At the r²SCAN level, Sc$_2$CuAl$_3$ (space group R$\bar{3}$m) shows a unit cell volume (hexagonal axes) of 306.7 Å³ and a number of atoms in the cell of 18. According to GFN1-xTB (tight binding), CSi3 (space group Cm) has a unit cell volume of 262.8 Å³, a number of atoms in the cell of 16 and a volume per atom of 16.43 Å³.